- Sc₆TeO₁₂ (space group #148): r2SCAN Froehlich coupling parameter of the electron polaron 3.78, Eb (electron polaron) 311 meV, mean LO phonon frequency ωLO 78 meV
- ThOS (space group #129): r2SCAN Froehlich coupling parameter of the electron polaron 1.30, Eb (electron polaron) 68 meV, polaronic electron mass 0.65 m₀, hole Fröhlich parameter αh 1.61, binding energy of the hole polaron 84 meV, m_pol (holes) 1.1 m₀